First-principles data

Formula & Space group & Method & Net magnetic moment [μB per atom] \\
\hline
La-Mg-Ni compound La$_2$MgNi$_2$ & No. 71 & r2SCAN & 0.1 \\